Simulation summary

Ni4Pt5Co in P4/mmm
functional: PBEsol+DMFT
largest paramagnetic-state d-shell local moment at long times: 1.250 μ_B
instantaneous d-shell moment (maximum over sites): 1.784 μ_B

ZnCu2Pd2 in I4/mmm
functional: optB88-vdW
heat of formation: -0.3 eV atom⁻¹

wurtzite BeS in P63mc
functional: PET-MAD-S 1.6 (machine-learned potential)
volume: 14 Å^3/atom

Tm3O4F in C2/m
functional: r2SCAN meta-GGA
volume: 13 Å^3/atom